Simulation summary

## CsSr2UO5 (Immm)
r2SCAN+U results
energy above the convex hull: 0.0 meV per atom
crystal density: 6.25 g/cc

## Li₂PuPN (I4/mcm)
r²SCAN results
energy above the convex hull: 43 meV per atom
cohesive energy (E_coh): 3.98 eV/atom
crystal density: 6.76 g/cc
energy of formation including the spin-orbit interaction: -1.085 eV/atom